{"compound": "Ti₄CuZn", "space_group": "P4/mmm, No. 123", "method": "HSE06", "density of electronic states g(E) within roughly 0.2 eV on either side of the Fermi level [states/eV per atom]": 0.482}
{"compound": "Lu₂RuNi₃", "space_group": "R-3m, No. 166", "system": "biaxial ε_∥ = -1.2%, (10-10) plane", "method": "TM", "density of electronic states g(E) within roughly 0.2 eV on either side of the Fermi level [states/eV per atom]": 0.952}